Computed values

Zr_Ti at the Ti5Si3(10-11)/Si(001) interface, 1.69×10¹⁴/cm²; r2SCAN (remark: an idealized interface; this method failed its lab check); Schottky barrier height change for electrons relative to the clean interface: -0.06 eV
O substituting for As at the As-terminated ErAs(001)/GaAs(001) interface, 1.56×10¹⁴/cm²; r2SCAN (remark: the Fermi level reaches a band edge; a lone dopant may differ; an idealized interface; this method failed its lab check on Si and Ge); Schottky barrier height change for electrons relative to the clean interface: -0.03 eV
Se in place of Si at the interface of C49-TiSi2(021) on Si(110), 0.6×10¹⁴ per cm²; r2SCAN (remark: another sort of site lies lower; an idealized interface; this method failed its lab check); Schottky barrier height change for electrons relative to the clean interface: -0.11 eV